Calculated properties

1. orthorhombic Sr₂Pb in Pnma, No. 62: DFT (r2SCAN) bulk modulus 25 GPa
2. orthorhombic Zr₄PN₂ in Cmcm, No. 63: DFT (r2SCAN) permittivity at 633 nm (ε1) -0.50, permittivity at 633 nm (ε2) 21
3. orthorhombic C₂H₃ClOS in Pnma, No. 62: hybrid DFT (HSE06) theoretical band gap 5.09 eV
4. triclinic C₁₄H₁₃N₃O₄S₂ in P1̄, No. 2: r2SCAN+rVV10 shifted to the HSE06 gap theoretical onset above band gap 0.12 eV, onset of direct absorption at 10 per μm 2.95 eV, direct absorption at 589 nm 0.00 per μm, efficiency of an ideal solar cell 0.5 μm thick by direct absorption 4.6 %
5. monoclinic Sr₈PdCu₂ in C2/m, No. 12: r2SCAN+rVV10 elastic constant (C44) 0.2 GPa, elastic constant (C55) 6.1 GPa, elastic constant (C66) 5.6 GPa, elastic constant (C15) -5.7 GPa, elastic constant (C25) 0.9 GPa, elastic constant (C35) 3.1 GPa
6. amorphous Zr₀.₆₁Ti₀.₃₉: DFT (r2SCAN) (remark: a learned potential made the glass) density 5.886 g/cm³, mean coordination 12.14, mean bond length 3.092 Å, formation energy 0.136 eV/atom
7. hexagonal NiSb (101̄1) grown on cubic Co₂MnSn (100): r2SCAN+rVV10 work of separation 3.41 J/m², shortest distance across 2.33 Å, contact potential 0.113 eV
8. orthorhombic FeCo₁₄Ir in Amm2, No. 38: r2SCAN + SOC spin magnetisation 1.89 T
9. Y2TeO6 in P212121, holes: r2SCAN + SOC (remark: The holes are so heavy that they may hop rather than move in bands, which the calculation assumes) Seebeck coefficient at 300 K (doping 1e+18 per cm³) 807 μV/K, Seebeck coefficient at 300 K (doping 1e+19 per cm³) 608 μV/K, Seebeck coefficient at 300 K (doping 1e+20 per cm³) 409 μV/K, Seebeck coefficient at 300 K (doping 1e+21 per cm³) 208 μV/K
10. trigonal LiMgAlF₆ in P321, No. 150: DFT (r2SCAN) volume 10.0 Å³/atom
11. triclinic Hf₂ZrTiAsS₇ in P1, No. 1, two solute atoms near each other: TM theoretical gap between filled and empty levels 0.051 eV
12. trigonal WSeS in P3̄m1, No. 164, Va_W: r2SCAN+rVV10 with HSE06 band edges unpaired electrons (charge 0) 0.00, unpaired electrons (charge -1) 1, unpaired electrons (charge -2) 0.00, unpaired electrons (charge -3) 1
13. rhombohedral SrCa₂LaAu₄ in R3̄m, No. 166: DFT (r2SCAN) reflectance (450 nm) 16 %, reflectance (550 nm) 66 %, reflectance (633 nm) 68 %, reflectance (650 nm) 68 %
14. rhombohedral HgSiF₆ in R3̄, No. 148: DFT (LDA) theoretical band gap 3.01 eV
15. tetragonal Li₂(BF₄)F in I4₁/amd, No. 141, p-type transport: r2SCAN + SOC (remark: The holes are so heavy that they may hop rather than move in bands, which the calculation assumes) Seebeck coefficient at 300 K (doping 1e+18 per cm³) 877 μV/K, Seebeck coefficient at 300 K (doping 1e+19 per cm³) 678 μV/K, Seebeck coefficient at 300 K (doping 1e+20 per cm³) 480 μV/K, Seebeck coefficient at 300 K (doping 1e+21 per cm³) 281 μV/K
16. tetragonal Zr₄GeP in P4/mcc, No. 124, (100) face, top layer Zr, then Ge: DFT (r2SCAN) work function 2.80 eV
17. orthorhombic HoCuS₂ in Pnma, No. 62, Mg_Ho, Δμ at the growth limit of lowest defect ΔHf: r2SCAN with HSE06 band edges (remark: further charges may be stable) formation energy with Fermi level in mid gap -0.02 eV
18. KAgPo in P4/nmm: r2SCAN+rVV10 electron density of states mass 0.091 m_e, effective density of conduction states at 300 K 6.9e+17 per cm³, distance to the next conduction band 1.18 eV, hole mass 0.55 m_e, hole density of states mass 1.5 m_e, effective density of valence states at 300 K 4.6e+19 per cm³
19. monoclinic SrFe₃O(PO₄)₃ in P2₁/m, No. 11: r2SCAN+U and HSE06 highest polar longitudinal frequency 1234 cm-1
20. orthorhombic CaSn₂Pb₂S₅ in Imm2, No. 44: DFT (r2SCAN) formation energy -0.92 eV/atom
21. orthorhombic Ba₂ZnAs₂ in Ibam, No. 72: the study of doping limits (r2SCAN+rVV10, against HSE06's band edges) n-type doping limit below the conduction-band bottom 0.19 eV, p-type doping limit above the valence-band top -0.34 eV
22. trigonal Hg₃PF₆ in P3̄1m, No. 162: DFT (r2SCAN) mean Bader charge (Hg) 0.31 e, mean Bader charge (P) 3.99 e, mean Bader charge (F) -0.82 e
23. rhombohedral Sr₃MgPtO₆ in R3̄c, No. 167, T/K = 600: DFT (r2SCAN) lattice thermal conductivity within one 100 nm grain (a) 2.1 W/(m K), lattice thermal conductivity within one 100 nm grain (b) 2.1 W/(m K), lattice thermal conductivity within one 100 nm grain (c) 3.0 W/(m K)
24. orthorhombic CaGa₂Te₄ in Cccm, No. 66: PBEsol+D3 (remark: doubtful: it includes the strain energy of another functional's geometry) formation energy -0.66 eV/atom
25. C10H24Ga2I6P2 in P-1: r2SCAN+rVV10 electron mass (at 21° from b) 1.5 m_e, electron mass (at 17° from [1−11]) 2.3 m_e, electron mass (at 17° from the normal to the bc plane) 7.7 m_e
26. triclinic Ba₁₀Bi₇Sb₃O₃₀ in P1̄, No. 2, Va_O, crystallographic site 2i, (x, y, z) = (0.37, 0.57, 0.12): r2SCAN with HSE06 band edges (remark: further charges may be stable) transition level above valence band (+2/0) 0.43 eV, transition level below conduction band (+2/0) 1.02 eV, transition level above valence band (0/-2) 1.12 eV, transition level below conduction band (0/-2) 0.33 eV
27. rhombohedral CaGa₂Ge₂As₂ in R3̄m, No. 166, wavelength: 850, thickness: 1000, diameter: 20, bias: 1, gap: HSE06, bands: hse06: AMSET (on HSE06's bands) mobility of electrons in the photodiode 467.3 cm²/(V s), mobility of holes in the photodiode 1188.0 cm²/(V s)
28. monoclinic Tl₂CuPaSe₄ in P2/m, No. 10: r2SCAN+rVV10 energy above hull 72 meV/atom, cohesive energy 4.14 eV/atom, density 8.10 g/cm³, formation energy with spin-orbit coupling -0.798 eV/atom
29. monoclinic TlBiO₄ in P2₁/c, No. 14: DFT (r2SCAN) density 9.57 g/cm³, energy above competing phases 46 meV/atom, cohesive energy 3.45 eV/atom, states at Fermi level 0.03 per eV per atom
30. tetragonal BaZnSe₂ in P4₂/m, No. 84: r2SCAN+rVV10 elastic constant (C16) -1.2 GPa
31. hexagonal LaCu₂ in P6/mmm, No. 191: r2SCANh formation energy -0.20 eV/atom
32. CsTl2Mn3Cl9 in R-3m: r2SCAN+U+rVV10 mean electron effective mass 0.76 m_e